1. ZnSnO3 in R32, No. 155: DFT (PBEsol) volume of the conventional unit cell (hexagonal axes, 30 atoms) 341.7 Å³
2. NH4F·NH3 in Pca21, No. 29: r2SCAN+rVV10 volume of the conventional unit cell 329.6 Å³, number of atoms in the cell 40, volume per atom 8.240 Å³
3. GaAlS3 in Cmc21, No. 36: HSE06+D3 volume of the conventional unit cell (Z = 4) 394.4 Å³, volume per atom 19.72 Å³
4. Sc3ZnN in P63/m: PBEsol+U volume of the conventional unit cell 170.8 Å³, number of atoms in the cell 10
5. Cu3Ag in C2/m, No. 12: r2SCAN meta-GGA volume of the conventional unit cell (16 atoms) 207.2 Å³
6. Cs3Sb in P63/mmc: DFT (PBEsol) volume of the conventional unit cell 391.7 Å³, number of atoms in the cell 8, volume per atom 48.96 Å³
7. MgNi2F8 in I422, No. 97: PBE+U volume of the conventional unit cell 255.6 Å³, number of formula units Z 2
8. CaGeSe2 in Pm, No. 6: r2SCAN+rVV10 volume of the conventional unit cell 100.2 Å³, number of formula units Z 1, volume per atom 25.05 Å³
9. Mn3Co3In2 in P-4m2: DFT (PBEsol) volume of the conventional unit cell (8 atoms) 108.5 Å³, volume per atom 13.57 Å³
10. Ga4TeSeS2 in R3m, No. 160: PBE+D3(BJ) volume of the conventional unit cell (hexagonal axes, 24 atoms) 577.2 Å³
11. Cu2CdGeTe4 in Fmm2: r2SCAN meta-GGA volume of the conventional unit cell 917.4 Å³, number of atoms in the cell 32
12. Cu2Al in I4/mmm, No. 139: HSE06 hybrid DFT volume of the conventional unit cell 75.93 Å³, number of formula units Z 2
13. Ca2AsCl in P4/mmm, No. 123: HSE06 hybrid DFT volume of the conventional unit cell (4 atoms) 103.5 Å³, volume per atom 25.87 Å³
14. KBaAs in F-43m, No. 216: r2SCAN-L volume of the conventional unit cell (Z = 4) 470.3 Å³
15. NbMoN in P31m, No. 157: r2SCAN+rVV10 volume of the conventional unit cell (Z = 3) 115.2 Å³
16. La2Mn10Ni in I4/mmm: DFT (PBE) volume of the conventional unit cell (Z = 2) 417.0 Å³